When Ni5Sn [R32] (alternating spin-up and spin-down (10-10) planes) is calculated with AM05 (remark: doubtful: it includes the strain energy of another functional's geometry), the relative energy E_rel (FM-initialized state taken as zero) is 0.15 meV per Ni atom.